DFT results

With r2SCAN+SOC, we obtain for alpha-O2Pb (remark: The undoped crystal's own electrons and holes change the coefficient by 10 μV/K or more up to 10²¹ per cm³ at 300 K, up to 10²¹ at 600 K and up to 10²¹ at 900 K, and the second set's often at heavier doping and lower temperature too. Those values, of which some even have their sign reversed, hang on the overlap, and on giving electrons and holes the same relaxation time. r2SCAN can close a real gap) a undoped Seebeck coefficient with scattering by density of states (300 K) of -106 μV/K, a undoped Seebeck coefficient with scattering by density of states (600 K) of -61 μV/K and a undoped Seebeck coefficient with scattering by density of states (900 K) of -49 μV/K.
Calculations on Mn5Si2V [R-3m, rhombohedral] with r2SCAN yield a shear modulus of 129 GPa, a Young's modulus of 325 GPa, a Poisson ratio of 0.26, a density of 7.09 g/cm³, a hydrostatic bulk modulus of 228 GPa and a universal anisotropy index of 0.47.
Calculations on SrOBr [C2/m] (at 6 GPa) with r2SCAN+D3(BJ) yield a lattice constant a of 5.883 Å, a lattice constant b of 5.244 Å, a lattice constant c of 7.656 Å, a density of 5.162 g/cm³, a mean distance to the nearest neighbour of 2.282 Å and a shortest distance from Br to its first shell of neighbours of 2.930 Å.
Calculations on interstitial Au in B-Ta2O5 [C2/c] with HSE06 yield a transition level above valence band (+4/+3) of 1.06 eV, a transition level below conduction band (+4/+3) of 3.64 eV, a transition level above valence band (+3/+1) of 1.74 eV and a transition level below conduction band (+3/+1) of 2.96 eV.
With PBEsol, we obtain for GaMnNi [I4mm, tetragonal] a density of states within about 0.2 eV of the Fermi level of 0.718 states/eV per atom, a mean Fermi velocity of 3.040 10⁵ m/s, a spin polarisation near the Fermi level of -11.70 %, a shear modulus (Hill average) of 68.59 GPa, a Young's modulus (Hill average) of 179.5 GPa and an elastic constant C11 of 238.2 GPa.
Calculations on Ba3Bi2Te2S4 [R-3m] with r2SCAN+SOC (remark: The undoped crystal's own electrons and holes change the coefficient by 10 μV/K or more up to 10¹⁸ per cm³ at 300 K, up to 10¹⁹ at 600 K and up to 10²⁰ at 900 K, and the second set's often at heavier doping and lower temperature too. Those values, of which some even have their sign reversed, hang on the gap, and on giving electrons and holes the same relaxation time. r2SCAN usually makes a gap too narrow. HSE06 gives these bands a gap of 0.33 eV) yield a undoped conductivity over relaxation time (a, 300 K) of 0.032 ×10¹⁸ per Ω m s, a undoped conductivity over relaxation time (a, 600 K) of 0.52 ×10¹⁸ per Ω m s and a undoped conductivity over relaxation time (a, 900 K) of 1.5 ×10¹⁸ per Ω m s.
Calculations on the (11-20) Al4CdP4Se surface [R3m, rhombohedral] (outermost layer Al4CdP4Se, subsurface Al4CdP4Se) with r2SCAN yield an empty surface states below conduction bottom of 0.35 eV and a tensile surface stress averaged over directions of 0.8 N/m.
With HSE06, we obtain for PaSe6Tl2U2 [C2/m, monoclinic] a calculated band gap of 1.08 eV.
With r2SCAN, we obtain for Cr2FeS3Se [Imm2, orthorhombic] a formation energy of -0.87 eV per atom.
Calculations on K2NpPbS4 [P2/m, monoclinic] with r2SCAN+rVV10 yield a sizes of spin moments (with spin-orbit coupling, Np) of 2.80 μB.
Calculations on the H_i defect in Bi2O2S3Sr2 [C2/m, monoclinic] (in the growth that favours it most) with r2SCAN with HSE06 band edges yield a formation energy with Fermi level in mid gap of 0.85 eV.
With r2SCAN, we obtain for Au2LiSn [Fm-3m, cubic] a density of states within about 0.2 eV of the Fermi level of 0.274 states/eV per atom, a Drude plasma energy (mean over directions) of 7.046 eV and a resistivity times mean free path, ρλ (mean over directions) of 11.30 10⁻¹⁶ Ω m².
With r2SCAN+U, we obtain for MoNiO6Sr2 [I4/m, tetragonal] a lowest optical vibration of 35 cm⁻¹.
With r2SCAN, we obtain for ordered In0.25Al0.75N [Cm, monoclinic] a bulk modulus of 189 GPa.
With HSE06+SOC, we obtain for CuSSrTe2Y [Cmcm, orthorhombic] a undoped Seebeck coefficient (a, 600 K) of 28 μV/K, a undoped Seebeck coefficient (b, 600 K) of 34 μV/K, a undoped Seebeck coefficient (b, 900 K) of 43 μV/K, a undoped Seebeck coefficient (c, 600 K) of -529 μV/K and a undoped Seebeck coefficient (c, 900 K) of -476 μV/K.
Calculations on Al2CuMo [P4/mmm, tetragonal] with HSE06 yield a density of states within about 0.2 eV of the Fermi level of 0.227 states/eV per atom, a spin polarisation near the Fermi level of 31.18 % and a largest spin moment on one atom of 0.619 μB.
With r2SCAN+rVV10, we obtain for Ag4Cl2Te [Cc, monoclinic] an energy above hull of 25 meV/atom, a cohesive energy of 2.95 eV/atom, a density of 6.45 g/cm³ and a formation energy with spin-orbit coupling of -0.397 eV/atom.
With r2SCAN, we obtain for CoPt3Si4Zr2 [P-4m2, tetragonal] a volume of 15.5 Å³ per atom.
With r2SCAN, we obtain for Ag2BGaSe4 [I-4, tetragonal] a mean Bader basin volume (Ag) of 22.4 Å³, a mean Bader basin volume (Ga) of 14.7 Å³, a mean Bader basin volume (B) of 6.9 Å³ and a mean Bader basin volume (Se) of 27.3 Å³.
With Boltzmann equation in r2SCAN+rVV10, we obtain for CsGaSnTe4 [P4/n, tetragonal] (temperature: 300) a mean lattice thermal conductivity in r2SCAN with dispersion forces at 300 K of 0.63 W/(m K), a lattice thermal conductivity in its worst direction at 300 K by the Boltzmann equation in r2SCAN of 0.40 W/(m K), a ratio of the best direction's lattice thermal conductivity to the worst's at 300 K by the Boltzmann equation in r2SCAN of 2.70, a mean width of the phonons, as a share of their frequency, at 300 K by the Boltzmann equation in r2SCAN of 4.47 % and a share of the lattice thermal conductivity that is tunnelling between modes at 300 K by the Boltzmann equation in r2SCAN of 16.07 %.
Calculations on Bi3I2LiO4 [Amm2, orthorhombic] with r2SCAN yield a mean Bader charge (Li) of 0.92 e, a mean Bader charge (Bi) of 1.83 e, a mean Bader charge (O) of -1.28 e and a mean Bader charge (I) of -0.64 e.
Calculations on Cr(110)/Au(110), lattice match 2 with r2SCAN+rVV10 yield a work of separation of 3.70 J/m², a shortest distance across of 2.65 Å and a contact potential of -0.124 eV.
With r2SCAN, we obtain for CoRuY2Zn [Imm2, orthorhombic] a shear modulus of 32.0 GPa, a Young's modulus of 86.3 GPa, a Poisson ratio of 0.35, a density of 6.93 g/cm³, a hydrostatic bulk modulus of 94.5 GPa and a universal anisotropy index of 0.37.
With r2SCAN+U, we obtain for Cu2MnTi2O8 [Pmn21] (remark: without LO-TO splitting) a highest zone-center phonon frequency of 735 cm⁻¹.